Computed values

PET-OMAD-S (machine-learned potential) predicts that Cr3Si-type Mo3Sn has a lowest optical phonon frequency at Γ (imaginary shown as negative) of 112.4 cm⁻¹, an α_V/3 (300 K) of 6.685 ppm/°C, a Grüneisen constant γ at 300 K of 1.881, a C_P(T = 300 K) of 94.12 J/(mol K) and an entropy at 298.15 K of 119.04 J/(mol K).
DFT (r2SCAN) predicts that Ru4CuGa5 in P4/mmm has an energy above hull (E_hull) of 49 meV per atom, a cohesive energy of 4.62 eV per atom, a total density of states (TDOS) at E_F of 0.59 per eV per atom, a γ_band of 14.0 mJ/(mol K²) and a mass per unit volume of 10.09 g cm⁻³.